formula & symmetry & method & result \\
\hline
Ti$_{2}$NbHfC$_{4}$ & Cm & SevenNet-0 (machine-learned potential) & cell volume V (Z = 2) 178.3 Å³ \\
ordered Cd$_{0.5}$Hg$_{0.5}$S & Pmn2$_{1}$ & PET-MAD-S 1.6 (machine-learned potential) & volume of the unit cell 206.1 Å³; number of atoms in the cell 8 \\
TlLiNaSb & R3m & PET-OMat-S (machine-learned potential) & unit cell volume (hexagonal axes) 346.9 Å³; number of formula units Z 3 \\
PdInSb & Fmmm & DFT (r2SCAN) & volume of the unit cell 508.2 Å³; number of atoms in the cell 24; volume per atom 21.18 Å³ \\
Al$_{2}$NiFe & P4/mmm & DFT (r2SCAN) & cell volume V 47.56 Å³; number of atoms in the cell 4; volume per atom 11.89 Å³ \\
BiV$_{2}$ & I4/mmm & DFT (r2SCAN) & unit cell volume (12 atoms) 247.9 Å³ \\
Fe2OsRh & Fm-3m & DFT (r2SCAN) & cell volume V 210.2 Å³; number of formula units Z 4 \\
AlGa$_{3}$N$_{4}$ & Pm & DFT-PBEsol & cell volume V 89.16 Å³; number of formula units Z 1 \\
Co$_{4}$Mn$_{3}$ & I4/mmm & MEAM (force field) & conventional cell volume (14 atoms) 158.5 Å³ \\
CoB2 & P6/mmm & DFT (r2SCAN) & unit cell volume 22.26 Å³; number of formula units Z 1 \\
Sr3GaO & Pm-3m & MACE-MPA-0 (machine-learned potential) & unit cell volume 135.3 Å³; number of atoms in the cell 5 \\
SrCu2SiS4 & P-42c & PET-OMat-S (machine-learned potential) & unit cell volume 344.1 Å³; number of atoms in the cell 16 \\
AuBiPb$_{2}$Te$_{2}$S$_{3}$ & Pmmn & r2SCAN+rVV10 & volume of the unit cell 476.6 Å³; number of atoms in the cell 18; volume per atom 26.48 Å³ \\
MgTiPtCu & F-43m & HSE12s & unit cell volume (Z = 4) 240.8 Å³ \\
TcPrBaN$_{4}$ & P2$_{1}$/m & DFT (r2SCAN) & volume of the unit cell 255.5 Å³; number of formula units Z 2 \\
Y$_{6}$Sb$_{3}$Te$_{2}$Se & C2/m & hybrid DFT (HSE06) & unit cell volume (24 atoms) 680.6 Å³ \\
V$_{2}$HfO$_{4}$ & I4$_{1}$/amd & PET-OMat-S (machine-learned potential) & conventional cell volume (Z = 4) 308.8 Å³ \\
Ni$_{2}$CoIrSi$_{8}$ & P2/m & SevenNet-l3i5 (machine-learned potential) & conventional cell volume 164.5 Å³; number of formula units Z 1 \\
zirconium monosilicide & F$\bar{4}$3m & PBE+D2 & unit cell volume 216.2 Å³; number of atoms in the cell 8 \\
WMnCu$_{2}$Te$_{5}$ & P3 & r2SCAN+rVV10 & unit-cell volume (Z = 4) 914.8 Å³; volume per atom 25.41 Å³ \\
La$_{2}$GeSiSe & R3m & r2SCAN+rVV10 & unit-cell volume (hexagonal axes, Z = 3) 374.8 Å³ \\
NiLa$_{4}$Mg & F$\bar{4}$3m & DFT-PBE & cell volume V (Z = 16) 2916 Å³ \\
GdLiS$_{2}$ & R$\bar{3}$m & DFT (r2SCAN) & unit cell volume (hexagonal axes) 251.3 Å³; number of atoms in the cell 12; volume per atom 20.94 Å³ \\
nickel & Im$\bar{3}$m & DFT-PBEsol & cell volume (2 atoms) 20.93 Å³ \\
ordered GaSe$_{0.5}$S$_{0.5}$ & P6$_{3}$mc & HSE06+D3 & cell volume 178.2 Å³; number of atoms in the cell 8; volume per atom 22.27 Å³ \\
chalcopyrite silver aluminium diselenide & - & HSE06+D3 & cell volume V (Z = 4) 378.6 Å³; volume per atom 23.66 Å³ \\
ordered In$_{0.5}$Ga$_{0.5}$P$_{0.5}$Sb$_{0.5}$ & Pmn2$_{1}$ & SevenNet-0 (machine-learned potential) & volume of the unit cell (8 atoms) 220.3 Å³; volume per atom 27.54 Å³ \\
GeSiCSn & P3m1 & HISS & volume of the conventional unit cell 72.08 Å³; number of formula units Z 1; volume per atom 18.02 Å³ \\
SnCdS$_{2}$ & P6$_{3}$mc & r2SCAN+rVV10 & volume of the unit cell (8 atoms) 208.1 Å³ \\
CuLi$_{4}$NCl$_{2}$ & Immm & hybrid DFT (HSE06) & unit cell volume (Z = 2) 250.1 Å³ \\
Hf$_{4}$N & Cmmm & TPSS & unit cell volume (10 atoms) 183.9 Å³ \\
BiNiCa & Pnma & DFT-PBE & unit cell volume 270.0 Å³; number of formula units Z 4 \\